PBEsol, with HSE06's band energies run on cotunnite-type BaBrCl finished: acoustic phonons' share of the electrons' resistance, to the nearest 5% = 0.00 %, momentum relaxation time of electrons = 6 fs, electron mobility from full matrix elements, along the best axis = 16 cm²/(V s), size of the Seebeck coefficient with 10¹⁸ electrons per cm³, by that model = 420 μV/K, electrons' density-of-states mass on HSE06's bands = 0.61 mₑ, acoustic phonons' share of the holes' resistance, to the nearest 5% = 0.00 %